crystal & space group & method & result & experimental value \\
\hline
ScPtAs & F-43m & the RPA on formation and cohesion (on r2SCAN's orbitals) & RPA atomization energy per atom 5.27 eV/atom & - \\
LiBrO4·3H2O & P63mc & the RPA on formation and cohesion (on r2SCAN's orbitals) & RPA atomization energy per atom 3.03 eV/atom; ACFDT-RPA formation energy -0.785 eV/atom & - \\
magnesium aluminium oxide spinel & - & the RPA on formation and cohesion (on r2SCAN's orbitals) & RPA atomization energy per atom 5.88 eV/atom; ACFDT-RPA formation energy -3.36 eV/atom & cohesive energy = 6.101 eV per atom, formation enthalpy = -549.5 kcal/mol (spinel, 298.15 K, activity-corrected Al-Mg melt equilibrium) \\
YCu4In & P63mc & the RPA on formation and cohesion (on r2SCAN's orbitals) & RPA atomization energy per atom 3.60 eV/atom & - \\
C14 ZrAl2 & P63/mmc & the RPA on formation and cohesion (on r2SCAN's orbitals) & RPA atomization energy per atom 4.70 eV/atom & - \\